{"compound": "Pb2SbI", "space_group": "No. 156", "method": "PBEsol+D3(BJ)", "volume of the unit cell [Å³]": 150.9, "number of atoms in the cell": 4}
{"compound": "xenon (Xe)", "space_group": "No. 229", "method": "rVV10", "volume of the unit cell (2 atoms) [Å³]": 111.1}
{"compound": "La2PtCuN", "space_group": "No. 123", "method": "PET-OMat-S (machine-learned potential)", "volume of the unit cell [Å³]": 101.1, "number of formula units Z": 1}
{"compound": "Nb2GeC", "space_group": "P3m1", "method": "PBE", "volume of the unit cell [Å³]": 69.77, "number of formula units Z": 1, "volume per atom [Å³]": 17.44}
{"compound": "R-niobium pentoxide", "method": "SevenNet-0 (machine-learned potential)", "volume of the unit cell (14 atoms) [Å³]": 205.7}
{"compound": "ordered PbTe0.5S0.5", "space_group": "No. 123", "method": "PBEsol", "volume of the unit cell (4 atoms) [Å³]": 118.9, "volume per atom [Å³]": 29.71}
{"compound": "HSbTe2", "space_group": "No. 12", "method": "HSE06+D3", "volume of the unit cell (Z = 4) [Å³]": 463.4}
{"compound": "Li4CuBr5", "space_group": "No. 160", "method": "vdW-DF-cx", "volume of the unit cell (hexagonal axes, Z = 3) [Å³]": 752.3}
{"compound": "RhPtAl2", "space_group": "No. 123", "method": "PBE", "volume of the unit cell [Å³]": 56.65, "number of atoms in the cell": 4}
{"compound": "lithium hexafluorohafnate (Li2HfF6)", "space_group": "No. 162", "method": "r²SCAN", "volume of the unit cell [Å³]": 97.65, "number of formula units Z": 1}
{"compound": "hexagonal La2O3", "space_group": "P-3m1", "method": "r2SCAN+U", "volume of the unit cell [Å³]": 82.15, "number of atoms in the cell": 5}
{"compound": "Cs2CaI4", "space_group": "No. 139", "method": "LDA", "volume of the unit cell (14 atoms) [Å³]": 653.0, "volume per atom [Å³]": 46.64}
{"compound": "V3Rh", "space_group": "No. 223", "method": "PBEsol", "volume of the unit cell (8 atoms) [Å³]": 105.1}
{"compound": "PbSiGe6", "space_group": "No. 82", "method": "HSE06", "volume of the unit cell (16 atoms) [Å³]": 390.0}
{"compound": "VNb4N5", "space_group": "No. 187", "method": "HISS", "volume of the unit cell (10 atoms) [Å³]": 101.4}
{"compound": "Fe4Sb4Se3S", "space_group": "No. 1", "method": "PBEsol", "volume of the unit cell [Å³]": 205.3, "number of formula units Z": 1}
{"compound": "CsCO3", "space_group": "No. 167", "method": "r²SCAN", "volume of the unit cell (hexagonal axes, 30 atoms) [Å³]": 707.3}
{"compound": "CuIn2AsTe2", "space_group": "No. 44", "method": "r2SCAN+rVV10", "volume of the unit cell [Å³]": 352.4, "number of atoms in the cell": 12, "volume per atom [Å³]": 29.37}
{"compound": "Sc2HfS4", "space_group": "No. 65", "method": "HSE06", "volume of the unit cell (Z = 2) [Å³]": 273.0}
{"compound": "MoNiSi", "space_group": "No. 216", "method": "LDA", "volume of the unit cell (12 atoms) [Å³]": 166.7}
{"compound": "LuBrF2", "space_group": "No. 63", "method": "HSE06+D3", "volume of the unit cell (Z = 4) [Å³]": 328.3}
{"compound": "In4SbAs2P", "space_group": "P-42m", "method": "PET-OMat-S+D3(BJ) (machine-learned potential)", "volume of the unit cell [Å³]": 235.0, "number of formula units Z": 1}
{"compound": "Pr3SbSe3", "space_group": "No. 161", "method": "r²SCAN", "volume of the unit cell (hexagonal axes, Z = 6) [Å³]": 1158, "volume per atom [Å³]": 27.58}
{"compound": "ZnPb3S3Se", "space_group": "R3m", "method": "MACE-MPA-0 (machine-learned potential)", "volume of the unit cell (hexagonal axes) [Å³]": 619.4, "number of formula units Z": 3}